{"compound": "Cr3NbS8", "space_group": "R-3m, no. 166", "method": "r2SCAN", "calculated bandgap [eV]": 0.00}
{"compound": "BiSbAlS4Br", "space_group": "Cm", "method": "LDA", "calculated bandgap [eV]": 1.45}
{"compound": "SnGe2O6", "space_group": "P42/mnm, no. 136", "method": "HSE06", "calculated bandgap [eV]": 3.29}
{"compound": "C5H4Cl2Cu3N3", "space_group": "P21/m, no. 11", "method": "HSE06", "calculated bandgap [eV]": 2.12}
{"compound": "Zr4GeSi", "space_group": "I422, no. 97", "system": "-4.5% biaxial strain in the (100) plane, other dimensions held", "method": "HISS", "calculated bandgap [eV]": 0.00}
{"compound": "RbPdScCl6", "space_group": "P312, no. 149", "method": "r2SCAN+rVV10", "calculated bandgap [eV]": 1.45}
{"compound": "ZnGaAlTeSe3", "space_group": "P1, no. 1", "method": "r2SCAN+rVV10", "calculated bandgap [eV]": 2.19}
{"compound": "Li4Mn3Ga2Te9", "space_group": "C2, no. 5", "method": "r2SCAN", "calculated bandgap [eV]": 0.00}
{"compound": "Cu3Au-type MnPt3(311) surface", "system": "7.0 Å film", "method": "r2SCAN", "calculated bandgap [eV]": 0.00}
{"compound": "Nb2Cu3Ir", "space_group": "P63/mmc, no. 194", "method": "LDA", "calculated bandgap [eV]": 0.00}
{"compound": "Ga4AlAsBi4", "space_group": "R3m, no. 160", "method": "HSEsol", "calculated bandgap [eV]": 0.00}
{"compound": "Y3AgIn5", "space_group": "P-62m, no. 189", "method": "r2SCAN", "calculated bandgap [eV]": 0.00}
{"compound": "Na4TeO5", "space_group": "I4", "system": "-0.5% biaxial strain in the (110) plane", "method": "HSE06", "calculated bandgap [eV]": 3.60}
{"compound": "MnPt5", "space_group": "Cmmm, no. 65", "system": "-2% biaxial strain in the (010) plane", "method": "LDA+SOC", "calculated bandgap [eV]": 0.00}
{"compound": "InBi", "space_group": "Cmce", "method": "r2SCAN+rVV10", "calculated bandgap [eV]": 0.00}
{"compound": "TcRu3", "space_group": "P63/mmc, no. 194", "method": "r2SCAN", "calculated bandgap [eV]": 0.00}
{"compound": "FePt2Zn", "space_group": "Pmmm, no. 47", "system": "spins 120° spiral", "method": "PBEsol", "calculated bandgap [eV]": 0.00}
{"compound": "LiZn2GaSe4", "space_group": "I-42m, no. 121", "method": "HSE06", "calculated bandgap [eV]": 2.75}
{"compound": "BaSr3Zr4O12", "space_group": "Pm, no. 6", "method": "HSE06", "calculated bandgap [eV]": 5.13}
{"compound": "Ta3Nb4C2N5", "space_group": "R3m, no. 160", "system": "at 4 GPa", "method": "r2SCAN", "calculated bandgap [eV]": 0.00}
{"compound": "TiTa2Nb2(100) surface", "space_group": "C2/m, no. 12", "system": "13.4 Å film", "method": "HISS", "calculated bandgap [eV]": 0.00}
{"compound": "LaCu5", "space_group": "F-43m", "method": "LDA+SOC", "calculated bandgap [eV]": 0.00, "measured": "LaCu5 (Haucke compound, P6/mmm): band gap = 0 eV (a metal, no gap)"}
{"compound": "Ni3AuInBi", "space_group": "P3m1, no. 156", "method": "PBEsol", "calculated bandgap [eV]": 0.00}
{"compound": "Ca3Ga4Si2", "space_group": "C2/m", "method": "r2SCAN", "calculated bandgap [eV]": 0.00}